- LiMnInCl4 (P21/m): r²SCAN+U+rVV10 quadrupole coupling size (Mn) 23.3 MHz, highest NQR line (Mn) 6.27 MHz, field gradient Vzz (In) -4.38 ×10²¹ V/m², field gradient's asymmetry (In) 0.13, quadrupole coupling size (In) 81.7 MHz, highest NQR line (In) 13.6 MHz
- monoclinic Ag2Ni3Co (P2/m): HSE06 (remark: doubtful: the cell isn't fully relaxed) calculated band gap 0.00 eV
- inverse trirutile WCr2O6: PBEsol+U static dielectric constant 17.8
- tetragonal BiCa3BrCl2 (P4/mmm): DD-r²SCANH calculated smallest direct gap 3.311 eV
- cubic Sc2O3 (Ia-3), F on O's site next to interstitial H: HSE06 metastable transition level above valence band (+2/+1) 5.20 eV, metastable transition level below conduction band (+2/+1) 0.50 eV, metastable transition level above valence band (+1/0) 1.79 eV, metastable transition level below conduction band (+1/0) 3.91 eV
- orthorhombic SrHfO3(010)/cubic VN(100) interface: r²SCAN+rVV10 (remark: this method missed its lab check) static permittivity of the film along the normal 28.5
- rhombohedral GaCuPdSr (R3m): r2SCAN absorption of a small sphere in water (400 to 700 nm) 38 μm²/μm³, absorption of a small sphere in water (700 to 1350 nm) 4.0 μm²/μm³
- FeInVF6 (C2): HSE06 calculated band gap 2.52 eV
- Sc2Ti4Ga3N3 (C2/c): r2SCAN states at the Fermi level 0.37 per eV per atom
- amorphous Ge20Si12As5Se63: r²SCAN+rVV10 (remark: a learned potential made the glass; its conductivities tend to be high) Cahill-Pohl minimum thermal conductivity at 300 K 0.28 W/(m K), Cahill-Pohl minimum thermal conductivity at high temperature 0.28 W/(m K), longitudinal speed of sound 2.32 km/s, transverse speed of sound 1.27 km/s
- tetragonal ZnMnLa2As2O2 (P-4m2): r2SCAN shear modulus 43.4 GPa, Young's modulus 109 GPa, Poisson ratio 0.26, density 6.28 g/cm³, hydrostatic bulk modulus 73.5 GPa, universal anisotropy index 0.31
- Cd2SnPbGe2P2As2 (P1), +1.6% biaxial strain in the (100) plane, other dimensions held: PBEsol density of states within about 0.2 eV of the Fermi level 0.136 states/eV per atom, energy relative to the unstrained cell 4.515 meV/atom, mean in-plane stress, positive in tension 1.819 GPa